* Sc$_{2}$Pt$_{5}$Ga in Pbam, (041) surface: the study of adsorption in HSE06+D4 (starting from r2SCAN's structures) adsorption energy E$_{ads}$ of CO calculated using HSE06 with the D4 dispersion correction -1.67 eV